Simulation summary

| compound | symmetry | experiment | method | result |
|---|---|---|---|---|
| Ca5 Mn8 O13 | No. 160 | - | r2SCAN+U | hull distance 24 meV atom⁻¹; D_calc 4.53 g/cc |
| PdF2 | P21/c | PdF2 (phase not stated): cohesive energy 3.46 eV per atom (heats of formation); PdF2 (tetragonal, P42/mnm): density 5.8 g/cm³ | r²SCAN | hull distance 113 meV atom⁻¹; atomization energy per atom 3.25 eV atom⁻¹; D_calc 5.28 g/cc |
| Ba1 Co4 O12 Sb2 | No. 87 | - | r2SCAN+U | hull distance 7 meV atom⁻¹; D_calc 6.29 g/cc; ΔHf (incl. SOC) -1.662 eV atom⁻¹ |
| F6 Rb2 Ru1 | No. 164 | - | r²SCAN | hull distance 0.0 meV atom⁻¹; atomization energy per atom 4.06 eV atom⁻¹; D_calc 4.40 g/cc |
| Co1 Li1 S3 U1 | No. 11 | - | r²SCAN | hull distance 55 meV atom⁻¹; atomization energy per atom 4.77 eV atom⁻¹; D_calc 5.87 g/cc; ΔHf (incl. SOC) -1.334 eV atom⁻¹ |
| KAsP2O8 | R-3 | - | r²SCAN | hull distance 0.0 meV atom⁻¹; atomization energy per atom 4.82 eV atom⁻¹; D_calc 3.23 g/cc |
| Ba3 Br1 In1 Se4 | No. 140 | - | r2SCAN+rVV10 | hull distance 0.0 meV atom⁻¹; atomization energy per atom 4.39 eV atom⁻¹; D_calc 5.45 g/cc |
| Bi3 Np1 S8 Tl3 | No. 166 | - | r2SCAN+rVV10 | hull distance 10 meV atom⁻¹; atomization energy per atom 3.71 eV atom⁻¹; D_calc 6.80 g/cc; ΔHf (incl. SOC) -0.676 eV atom⁻¹ |
| CuInGa4Se8 | P-42m | - | r2SCAN+rVV10 | hull distance 8 meV atom⁻¹; atomization energy per atom 3.54 eV atom⁻¹; D_calc 5.35 g/cc |
| C1 V3 Zr3 | No. 227 | - | r²SCAN | hull distance 88 meV atom⁻¹; atomization energy per atom 5.76 eV atom⁻¹; D_calc 6.26 g/cc |
| C24H10Cr2F4O10P2 | P-1 | - | r2SCAN+rVV10 | hull distance 521 meV atom⁻¹; atomization energy per atom 5.38 eV atom⁻¹; D_calc 1.81 g/cc |
| Bi2 Fe1 Ga1 O6 | No. 14 | - | r2SCAN+U | hull distance 57 meV atom⁻¹; D_calc 8.94 g/cc; ΔHf (incl. SOC) -1.507 eV atom⁻¹ |